{"compound": "LaMoO4Br", "space_group": "Pc, No. 7", "method": "r²SCAN", "wavenumber of the most intense infrared band [1/cm]": 716, "integrated molar absorption coefficient of the strongest IR band [km/mol]": 1640, "sum of IR intensities [km/mol]": 6175, "highest polar LO phonon frequency [1/cm]": 988}
{"compound": "crystalline W3Ru in contact with a-ZrO2, with 4.5 interfacial O atoms per nm²", "method": "r²SCAN", "remark": "a learned potential made the glass", "vacuum work function of the separated metal slab [eV]": 5.557, "unrelaxed work of separation [J m⁻²]": 3.310}
{"compound": "TlCl4", "space_group": "C2/m, No. 12", "method": "HSE06", "calculated Eg^dir [eV]": 3.11, "bandgap calculated with spin–orbit coupling (SOC) [eV]": 3.01, "calculated smallest direct gap including spin–orbit coupling (SOC) [eV]": 3.11}
{"compound": "GdBe13", "space_group": "Fm-3c, No. 226", "method": "r²SCAN", "5d orbital population per Gd atom (occupied states)": 2.1, "centroid of the occupied Gd 5d PDOS (EF = 0) [eV]": -2.50, "4f orbital population per Gd atom (occupied states)": 7.0, "centroid of the occupied Gd 4f PDOS (EF = 0) [eV]": -4.68}
{"compound": "Nb2VC2", "space_group": "C2/m, No. 12", "system": "(001) surface, 16.5 Å thick film", "method": "optB88-vdW", "electronic density of states near the Fermi level (within about 0.2 eV) [states/eV per atom]": 0.601}
{"compound": "Ba7Ga(BO3)6", "space_group": "R-3, No. 148", "method": "r²SCAN", "phonon contribution to the Helmholtz free energy (T = 50 K) [meV per atom]": 79, "phonon contribution to the Helmholtz free energy (T = 100 K) [meV per atom]": 77, "phonon contribution to the Helmholtz free energy (T = 200 K) [meV per atom]": 64, "phonon contribution to the Helmholtz free energy (T = 298 K) [meV per atom]": 44, "phonon contribution to the Helmholtz free energy (T = 600 K) [meV per atom]": -50, "phonon contribution to the Helmholtz free energy (T = 1000 K) [meV per atom]": -227}
{"compound": "MgAu2Al2", "space_group": "Pmmn, No. 59", "method": "r²SCAN", "real part of the dielectric function at 633 nm": -6.2, "imaginary part of the dielectric function at 633 nm": 19}
{"compound": "GaBF4", "space_group": "Pnma, No. 62", "method": "HSE06", "calculated bandgap [eV]": 6.1}